DFT results

We ran r2SCAN on PbBi2S4 in No. 62 and found that its cell volume V is 730.2 Å³ and its number of formula units Z is 4.
When LuZrAs in No. 139 is calculated with r2SCAN, the cell volume V is 252.7 Å³ and the number of formula units Z is 4.